Simulation summary

Ta<sub>5</sub>As<sub>4</sub> on 3C-SiC(001) | r²SCAN with HSE06 band edges (remark: this method failed its lab check) | n-type barrier height 0.29 eV | p-type barrier height 1.93 eV
CuNa<sub>2</sub>Br<sub>4</sub> [Cmmm] | PET-OMat-S (machine-learned potential) | mean atomic volume 29 A^3/atom
Rb2LiDyBr6 [Fm-3m] | r²SCAN+rVV10 (remark: 4f moments left out) | net magnetization 0.0 μB/atom
ScYSb [P4/nmm], (100) face, top layer a half-occupied layer of ScYSb, then ScYSb | r2SCAN meta-GGA | direction-averaged surface stress (tensile positive) 1.3 N/m
Al<sub>3</sub>Zn<sub>2</sub>Hf<sub>3</sub> [Cmcm] | r2SCAN meta-GGA | imaginary dielectric function ε<sub>2</sub> (interband only) at 3 eV 12 | imaginary dielectric function ε<sub>2</sub> (interband only) at 5 eV 12
AuZrB [Cmcm] | r2SCAN meta-GGA | plasma frequency 4.13 eV | v<sub>F</sub>,rms 6.11 ×10⁵ m/s | ρλ 18.4 ×10⁻¹⁶ Ω m² | ħω_p,min 2.31 eV | maximum plasma energy ħω_p 5.06 eV | product of resistivity and electron mean free path along the most favourable axis 12.1 ×10⁻¹⁶ Ω m²
IrScCaO<sub>6</sub> [P-31c] | r2SCAN meta-GGA | magnetization 0.20 T | spin polarization P at the Fermi energy 100 %
Ni<sub>2</sub>CaSi<sub>2</sub> [I4/mmm], (103) face, non-spin-polarized | r2SCAN meta-GGA | workfunction 3.8 eV
SnIn<sub>5</sub>Ni<sub>6</sub> [R32] | PET-OMAD-S (machine-learned potential) | lowest Γ-point phonon frequency excluding acoustic modes (imaginary reported as negative) 56.53 cm⁻¹
RhZrHf<sub>2</sub> [P4/mmm] | r2SCAN meta-GGA | principal component of the electric field gradient at the hafnium site 4.47 ×10²¹ V/m² | asymmetry parameter of the electric field gradient at Hf 0.00 | magnitude of the Hf quadrupole coupling constant 364 MHz | highest ν<sub>NQR</sub>(Hf) 78.1 MHz | principal component of the electric field gradient at the zirconium site 5.12 ×10²¹ V/m² | asymmetry parameter of the electric field gradient at Zr 0.00
Ag<sub>3</sub>K<sub>3</sub>SbAs [R3m] | evGW0@PBEsol | optical absorption threshold at 10 per micron 2.293 eV | optical reflectance for 589 nm light 31.30 % | n(589 nm) 3.505 | k (589 nm) 0.337 | n(193 nm) 0.981 | k (193 nm) 1.278
TiMoSiC3 [P3m1], neutral Mo-on-Ti antisite (site 1 of 2), 48-atom cell, from the pure elements | GGA-PBEsol | defect formation enthalpy ΔH<sub>f</sub> 1.8 eV
ZnBiO<sub>3</sub> [R3] | HSE06 + SOC | ratio of a-axis electrical conductivity to relaxation time at 900 K without doping 0.0012 ×10¹⁸ per Ω m s | undoped electrical conductivity over relaxation time along the c axis at 900 K 0.0019 ×10¹⁸ per Ω m s
SrCaCu2Ge2 [P-3m1] | r2SCAN meta-GGA | bulk modulus K 60 GPa
antiferrodistortive strontium titanate, (101) face, top layer a half-occupied layer of SrO<sub>3</sub>, then Ti, SrO<sub>3</sub> and Ti, from the bulk band edges | r2SCAN meta-GGA | surface electron affinity χ 3.9 eV; vs expt.: SrTiO3 (Pm-3m): surface electron affinity = 3.9 eV
CdTl<sub>6</sub>F<sub>8</sub> [R-3] | r2SCAN meta-GGA | thallium 6s occupation number per atom 1.7 | DOS-weighted average of E − E<sub>VBM</sub> over occupied Tl 6s states -2.65 eV | thallium 6p occupation number per atom 0.6 | DOS-weighted average of E − E<sub>VBM</sub> over occupied Tl 6p states -2.70 eV | cadmium 4d occupation number per atom 9.9 | DOS-weighted average of E − E<sub>VBM</sub> over occupied Cd 4d states -6.12 eV